Calculated properties

1. BaPr2ZnS5 (space group I4/mcm, no. 140): r2SCAN vibrational entropy (50 K) 37.8 J/(mol K), vibrational entropy (100 K) 114.3 J/(mol K), vibrational entropy (200 K) 234.0 J/(mol K), vibrational entropy (298 K) 315.0 J/(mol K), vibrational entropy (600 K) 466.2 J/(mol K), vibrational entropy (1000 K) 579.6 J/(mol K)